Computed values

CuBe2GaS4 in I-42m by r2SCAN meta-GGA -> constant-volume heat capacity at 50 K 27.2 J/(mol K), constant-volume heat capacity at 100 K 71.2 J/(mol K), constant-volume heat capacity at 200 K 134.4 J/(mol K), constant-volume heat capacity at 298 K 163.2 J/(mol K), constant-volume heat capacity at 600 K 188.8 J/(mol K), constant-volume heat capacity at 1000 K 196.0 J/(mol K)